Calculated properties

## MoReS3Se (space group P3m1)
PBE+D3(BJ) results
unit-cell volume: 211.8 Å³
number of formula units Z: 2

## Ga₅BAs₆ (space group P3m1, No. 156)
rev-vdW-DF2 results
unit-cell volume: 261.0 Å³
number of formula units Z: 1

## Sr₂N₂H (space group C2/c, No. 15)
PET-OMat-S (machine-learned potential) results
unit-cell volume (Z = 4): 365.8 Å³

## BaSr4Y4 (space group I4/mmm)
vdW-DF-cx results
unit-cell volume: 704.5 Å³
number of atoms in the cell: 18
volume per atom: 39.14 Å³

## wurtzite ZnSe (space group P63mc)
DFT (PBEsol) results
unit-cell volume: 89.69 Å³
number of formula units Z: 2

## Sc₃NiPd (space group P2₁/m, No. 11)
r2SCAN meta-GGA results
unit-cell volume: 190.1 Å³
number of formula units Z: 2
volume per atom: 19.01 Å³

## AgNi₃In (space group C2/m, No. 12)
SevenNet-0 (machine-learned potential) results
unit-cell volume: 286.7 Å³
number of atoms in the cell: 20

## EuCu (space group Pm-3m)
PET-OMat-S (machine-learned potential) results
unit-cell volume (Z = 1): 48.14 Å³
volume per atom: 24.07 Å³

## Sc4ZrZn (space group P4/mmm)
r2SCAN meta-GGA results
unit-cell volume (6 atoms): 135.9 Å³

## AgCuTi (space group P3m1, No. 156)
EAM (force field) results
unit-cell volume (Z = 1): 48.18 Å³
volume per atom: 16.06 Å³

## TaNiSi (space group Pnma, No. 62)
PET-OMat-S (machine-learned potential) results
unit-cell volume: 162.0 Å³
number of formula units Z: 4
volume per atom: 13.50 Å³

## NiPd2CuSn4 (space group C2/m)
DFT (PBEsol) results
unit-cell volume (16 atoms): 297.5 Å³

## AuSn (space group P2₁/m, No. 11)
WC results
remark: doubtful: it relaxed to a cell whose proportions differ from the given one's by over 8%
unit-cell volume: 86.99 Å³
number of formula units Z: 2

## SeO₂ (space group Fdd2, No. 43)
r2SCAN meta-GGA results
unit-cell volume (24 atoms): 335.4 Å³

## LuVS6 (space group Pm)
vdW-DF-C09 results
unit-cell volume (8 atoms): 150.7 Å³

## Ba₂NaO₃ (space group Immm, No. 71)
DFT (PBEsol) results
unit-cell volume (Z = 2): 215.7 Å³

## Y2RhAgAl4 (space group Amm2)
MS0 results
unit-cell volume (Z = 2): 306.1 Å³
volume per atom: 19.13 Å³

## TaGaOCl4 (space group C2)
rVV10 results
unit-cell volume (14 atoms): 323.5 Å³

## RbLuTe₂ (space group P6₃/mmc, No. 194)
DFT-LDA results
unit-cell volume (Z = 2): 268.1 Å³

## HfTi₃N₂ (space group Pmn2₁, No. 31)
DFT (PBEsol) results
unit-cell volume: 153.5 Å³
number of formula units Z: 2

## Li₂Ga₂STe₃ (space group C2, No. 5)
DFT (PBEsol) results
unit-cell volume (16 atoms): 425.0 Å³
volume per atom: 26.56 Å³

## Cd3Mg3S5Te (space group P3m1)
DFT (PBEsol) results
unit-cell volume (Z = 1): 300.5 Å³

## Be₂(NH₃)Te₂ (space group Cmc2₁, No. 36)
r²SCAN+rVV10 results
unit-cell volume: 477.8 Å³
number of atoms in the cell: 32

## InTaO₄ (space group F4̄3m, No. 216)
r2SCAN meta-GGA results
unit-cell volume (24 atoms): 705.5 Å³
volume per atom: 29.40 Å³